Crystal; Symmetry; Case; Functional; Result
Rb3TlIn2O6; C2/m, no. 12; -; DFT (r2SCAN); "rms displacement along one axis at 298 K (Rb) 0.101 Å; rms displacement along one axis at 298 K (Tl) 0.074 Å; rms displacement along one axis at 298 K (In) 0.071 Å; rms displacement along one axis at 298 K (O) 0.085 Å"
(10-10)-oriented VSe surface; P63/mmc, no. 194; outermost layer Se, subsurface 2 V, from the bulk band edges; hybrid DFT (HSE06); surface electron affinity 3.3 eV
CdAlSbSe; R3m; -; r2SCAN+rVV10; "computed least direct gap 0.89 eV; computed band gap with spin-orbit coupling 0.70 eV"
SrCa2BiN; P4/mmm, no. 123; -; r2SCAN+rVV10 shifted to the HSE06 gap; "refractive index at long wavelengths 3.02; electronic permittivity 9.13; refractive index at 589 nm 3.42; birefringence at long wavelengths 0.164; birefringence at 589 nm 0.013; onset of direct absorption at 1 per μm 0.87 eV"